At the B3LYP level, Ca2SnGeSe4 (P2/m) shows a lowest optical phonon at the zone centre (negative if imaginary) of -72.16 cm⁻¹. At the HSE06 with r2SCAN's spin-orbit shift level, the phosphorene/MgAl$_2$S$_4$ vdW heterojunction shows a computed lower sheet's gap of 3.018 eV and a computed upper sheet's gap of 1.554 eV. At the r²SCAN level, VCoSi (F-43m) (remark: without LO-TO splitting) shows a top optical phonon of 373 cm-1. According to r²SCAN, Hf$_2$ZrC$_3$ (No. 62) has an elastic constant (C11) of 486 GPa, an elastic constant (C12) of 109 GPa, an elastic constant (C13) of 126 GPa, an elastic constant (C22) of 506 GPa, an elastic constant (C23) of 109 GPa and an elastic constant (C33) of 487 GPa. At the r2SCAN+rVV10 with HSE06 band edges level, an antimony antisite on the sulfur site in Ca$_2$Sb$_2$S$_5$ (No. 14) (site 4e at 0.12 0.19 0.06) shows a unpaired electrons (charge +2) of 1, a unpaired electrons (charge +1) of 0.00, a unpaired electrons (charge 0) of 1 and a unpaired electrons (charge -1) of 0.00. According to N12, In2GaNAs2 (P3m1) has a volume of 22 Å³/atom. At the r2SCAN+rVV10 level, RbAgSe$_4$ (No. 19) shows an isochoric specific heat at 298 K of 0.284 J/(g K). At the MVS level, MgPtO3 (Cmcm) shows a computed band gap of 2.3 eV. According to r2SCAN with spin–orbit coupling, C12H8FN2O2V (P-1) has a r2SCAN gap with the coupling of 2.81 eV. At the r²SCAN level, PbZrO$_3$ (lead zirconate) (No. 74) shows an energy of formation of -2.7 eV/atom. At the HSE06 level, LiCoIrSi (No. 216) (1 + 1 superlattice) shows a bulk modulus of 223 GPa. At the r²SCAN level, Ba$_7$Sr$_6$Hg(O$_2$)$_{14}$ (No. 2) shows an energy of formation of -1.9 eV/atom. According to HSE06, interstitial O at the sevenfold CoSi$_2$(001)/Si(001) interface (1.69×10¹⁴ per cm²) (remark: another sort of site lies lower; the contact is strongly strained; a lone dopant may differ; an idealized interface; the same calculation in r2SCAN failed its lab check) has an energy relative to the main interface site (as an interstitial, in the interior of Si) of 0.36 eV, an energy relative to the main interface site (as an interstitial, in the interface) of 0.00 eV, an energy relative to the main interface site (in place of Co, in the first atomic layer of CoSi2) of -0.38 eV and an energy relative to the main interface site (as an interstitial, in the interior of CoSi2) of 1.51 eV. At the r²SCAN level, L12 Pd$_3$Cu shows an interband ε2 (3 eV) of 9.4 and an interband ε2 (5 eV) of 5.6. At the r²SCAN level, a tin–silicon defect pair ($\mathrm{Sn_{Si}}$–$\mathrm{Si_{i}}$) in silicon-I shows a binding energy (positive if they attract) (Sn_Si(0) + Si_i(+2) → Sn_Si–Si_i(+2)) of 0.10 eV, a binding energy (positive if they attract) (Sn_Si(0) + Si_i(0) → Sn_Si–Si_i(0)) of -0.07 eV and a binding energy (positive if they attract) (Sn_Si(0) + Si_i(-1) → Sn_Si–Si_i(-1)) of -0.05 eV. According to r²SCAN, Pd$_8$Pt (No. 139) has a shear modulus of 58.9 GPa, a Young's modulus of 160 GPa, a Poisson ratio of 0.36, a density of 12.9 g/cm³, a hydrostatic bulk modulus of 193 GPa and a universal anisotropy index of 0.74.